Computed values

Calculations on Mg₅PdAg₆ (Immm) with DFT-r2SCAN yield a cell volume V (Z = 2) of 420.5 Å³.